HfLi8O6 (R-3); r2SCAN meta-GGA; energy above hull: 0.0 meV/atom; cohesive energy: 4.80 eV/atom; density: 4.17 g/cm³; formation energy with spin-orbit coupling: -2.402 eV/atom
brannerite-type copper metavanadate (C2/m), V 2p XPS peak, reference: vanadium, in space group 229; r2SCAN meta-GGA; binding energy from the valence band top: 514.72 eV; binding energy shift: 2.62 eV; initial state part of the shift: 1.22 eV; screening part of the shift: 1.40 eV
Cu(111) on Mo2N(101) (anti-anatase structure); r2SCAN+rVV10; work of separation: 2.74 J/m²; work of adhesion (at most twice the metal's surface energy): 2.74 J/m²; contact angle: 61 degrees; spacing: 1.77 Å
La8PtGe5 (I-4); r2SCAN meta-GGA; volume: 29.2 Å³/atom
Rb2CuV2O12P2 (P21/c); r2SCAN meta-GGA; hole mass (normal to the bc plane): 5.1 m_e; hole mass (along b): 39 m_e
SnPtS4 (C2/m), T = 600 K; r2SCAN+rVV10; median speed (heat carriers along the worst direction): 1.4 km/s; median lifetime (heat carriers along the worst direction): 47 ps
WMnCa2O6 (P21/c); r2SCAN+U; highest phonon frequency: 801 cm-1; mean phonon frequency: 334 cm-1; Debye temperature of the mean phonon frequency: 640 K; widest phonon gap: 79 cm-1; zero point energy: 62.1 meV/atom; isochoric specific heat at 298 K: 0.474 J/(g K)
Cr3Mn3O8 (C2/m); HSE06 hybrid DFT; electronic permittivity: 4.65; refractive index: 2.16; birefringence: 0.089; reflectance below the gap: 0.134; electronic polarisability: 19.9 Å³ per formula unit
erbium disilicate (C2/m), T = 600 K; r2SCAN meta-GGA; cubic forces at classical thermal displacements percent of harmonic: 19; four phonon percent of heat carrying phonons scattering: 20; tunnelling percent of conductivity: 11
BiK2LiBr6 (R3); r2SCAN meta-GGA (remark: without LO-TO splitting); highest zone-center phonon frequency: 189 cm-1
SrZnB2O5 (C2); GW (G0W0@r2SCAN); theoretical least direct gap: 7.23 eV; quasiparticle weight at valence top: 0.80; quasiparticle weight at conduction bottom: 0.86; theoretical band gap with spin-orbit coupling: 6.69 eV; theoretical least direct gap with spin-orbit coupling: 7.23 eV
C17H12BrCl4NO2 (P21); r2SCAN+rVV10; electrons per atom (filled shells, N 2p): 3.6; band centre from the valence band top (filled shells, N 2p): -3.68 eV; electrons per atom (filled shells, Br 4p): 5.0; band centre from the valence band top (filled shells, Br 4p): -1.91 eV; electrons per atom (filled shells, Cl 3p): 5.1; band centre from the valence band top (filled shells, Cl 3p): -3.02 eV
Sn2Ru2La2N (C2/m); r2SCAN meta-GGA; elastic constant (C44): 63.7 GPa; elastic constant (C55): 32.8 GPa; elastic constant (C66): 39.1 GPa; elastic constant (C15): 7.1 GPa; elastic constant (C25): 5.6 GPa; elastic constant (C35): -9.6 GPa
CuP2S6 (C2/c); r2SCAN meta-GGA; electrons per atom (filled shells, Cu 3d): 9.6; band centre from the Fermi level (filled shells, Cu 3d): -2.04 eV; electrons per atom (filled shells, P 3p): 2.8; electrons per atom (filled shells, S 3p): 4.5; band centre from the Fermi level (filled shells, S 3p): -2.93 eV
Au(110)/MgAl2O4(110); r2SCAN+rVV10 (remark: this method failed a lab check: work of separation); work of separation: 0.81 J/m²
ramsdellite TiO2 (Pnma), +1.2% uniaxial strain along [001]; r2SCAN meta-GGA; energy relative to the unstrained cell: 0.392 meV/atom; uniaxial stress, positive in tension: 0.946 GPa